First-principles data

Task: estimate the DFT (r2SCAN) result for the interface between HfSn and Si(111).
Answer: energy per unit interface area 0.44 J/m^2

Q: What does DFT (LDA) give for wurtz-kesterite Ag$_2$FeSiS$_4$ (moments alternating up-down-up-down)?
A: The average DOS within approximately ±0.4 eV of the Fermi level is 0.375 states/eV per atom, the maximum site-projected spin moment is 2.922 μB and the ΔE vs. the FM-start solution is -10.26 meV per Fe atom.

Task: estimate the DFT (r2SCAN) result for Mg$_2$GaAl (C2/m).
Answer: ε″ (interband, 0.5 eV) 86, ε″ (interband, 0.75 eV) 39, ε″ (interband, 1 eV) 23, ε″ (interband, 1.25 eV) 33, ε″ (interband, 1.5 eV) 29 and ε″ (interband, 2 eV) 32

Q: What does r2SCAN+D3(BJ) give for chlorine azide (Cmc2$_1$) (under 2 GPa pressure) (remark: without LO-TO splitting)?
A: The highest phonon wavenumber at q = 0 (without LO–TO splitting) is 2189 cm-1.

Q: What does DFT (r2SCAN) give for MgAu$_2$Al (P4/mmm)?
A: The incompressibility is 116 GPa.

Q: What does DFT (r2SCAN) give for Sr$_2$Fe$_2$Ge$_2$C (C2/m)?
A: The mean local plus induced spin moment per Fe atom is 1.87 μB.

Task: estimate the optB88-vdW result for rock-salt strontium telluride.
Answer: unit-cell parameter a 6.678 Å
In experiments on it, a = 6.66 Å (cF8).

Task: estimate the DFT (r2SCAN) result for VIr$_3$In$_2$ (P4/mmm).
Answer: In 5p orbital occupancy per atom 2.2 and band center ε_5p − E$_F$ of occupied In states -4.64 eV